{"compound": "AgPtAuO4", "space_group": "Imma, orthorhombic", "method": "DFT (r2SCAN)", "conventional cell volume [Å³]": 381.4, "number of atoms in the cell": 28}
{"compound": "magnesium zirconate", "space_group": "R3c, rhombohedral", "method": "DFT (r2SCAN)", "conventional cell volume (hexagonal axes) [Å³]": 344.7, "number of formula units Z": 6}